Computed values

Compound & Symmetry & Functional & Result \\
\hline
HgHfCl$_4$ & No. 15 & optB86b-vdW & unit cell volume 742.3 Å³; number of formula units Z 4; volume per atom 30.93 Å³ \\
rhodium(IV) oxide & No. 136 & r2SCAN meta-GGA & unit cell volume (6 atoms) 62.12 Å³ \\
B2 TiFe & - & r²SCAN-L & unit cell volume 25.56 Å³; number of formula units Z 1 \\
Ti$_3$CN$_2$ & No. 71 & BEEF-vdW & unit cell volume 117.7 Å³; number of formula units Z 2; volume per atom 9.809 Å³ \\
CoMoO(PO4) & C2/c & r2SCAN meta-GGA & volume of the conventional unit cell (Z = 4) 373.1 Å³ \\
SrAu$_2$Ga$_5$ & No. 99 & r2SCAN meta-GGA & unit cell volume 162.0 Å³; number of atoms in the cell 8; volume per atom 20.25 Å³ \\
Li2Ti(BO3)2 & R-3 & HSE06 hybrid DFT & volume of the unit cell (hexagonal axes, Z = 3) 294.7 Å³; volume per atom 8.930 Å³ \\
MnGa4 & Im-3m & PET-OMat-S (machine-learned potential) & volume of the conventional unit cell (Z = 2) 176.6 Å³; volume per atom 17.66 Å³ \\
Pt$_3$CuSi$_5$ & No. 15 & r2SCAN meta-GGA & conventional cell volume 564.5 Å³; number of formula units Z 4 \\
VWAl & I4mm & r2SCAN meta-GGA & cell volume V (6 atoms) 88.34 Å³; volume per atom 14.72 Å³ \\
SrEu(CO$_3$)$_2$ & No. 25 & r2SCAN meta-GGA & unit-cell volume (Z = 1) 115.6 Å³ \\
LaIrGaN & No. 129 & r²SCAN+SOC & unit-cell volume 139.4 Å³; number of atoms in the cell 8; volume per atom 17.43 Å³ \\